Computed values

With HSE06, we obtain for Rb3KIn4P4H4 in R3m a cell volume (hexagonal axes, 48 atoms) of 1187 Å³. Calculations on Pd2BiSb in P-6m2 with PBE yield a cell volume of 88.90 Å³, a number of atoms in the cell of 4 and a volume per atom of 22.22 Å³. With HSEsol, we obtain for Tl24Mg3CdCl32 in Pm-3m a cell volume of 1976 Å³ and a number of formula units Z of 1. With MACE-MPA-0 (machine-learned potential), we obtain for FePS in P21/c a cell volume (Z = 4) of 156.6 Å³. Calculations on Ti2Pd3 in C2/m with LDA yield a cell volume (10 atoms) of 144.8 Å³. Calculations on Ta3AsP2 in P-6m2 with HSE06 yield a cell volume of 96.83 Å³ and a number of atoms in the cell of 6. With MACE-MPA-0 (machine-learned potential), we obtain for Ti2C in P-62m a cell volume (Z = 3) of 102.8 Å³. Calculations on VIr4Si5 in P3m1 with HSE06 yield a cell volume (10 atoms) of 153.2 Å³. With LDA, we obtain for ScGe2SbSe5 in P3m1 a cell volume (9 atoms) of 204.7 Å³ and a volume per atom of 22.75 Å³. With r2SCAN, we obtain for CaPbTe2 in P4/mmm a cell volume of 135.6 Å³ and a number of atoms in the cell of 4. Calculations on SnTiH6 in Fm-3m with SevenNet-0 (machine-learned potential) yield a cell volume of 405.3 Å³, a number of formula units Z of 4 and a volume per atom of 12.67 Å³. Calculations on InScO3 in C2/m with RPBE yield a cell volume (Z = 4) of 270.0 Å³. With r2SCAN, we obtain for Nb3WMo6 in P2_1/m a cell volume (20 atoms) of 325.8 Å³. With SevenNet-l3i5 (machine-learned potential), we obtain for Mn2Co4In5Ga in I4/mmm a cell volume of 375.4 Å³, a number of formula units Z of 2 and a volume per atom of 15.64 Å³. With MACE-MPA-0 (machine-learned potential), we obtain for Rh2CoAl in P3m1 a cell volume (4 atoms) of 53.73 Å³. Calculations on RbTiO(PO4) in Pna2_1 with r²SCAN+D4 yield a cell volume of 886.4 Å³ and a number of atoms in the cell of 64.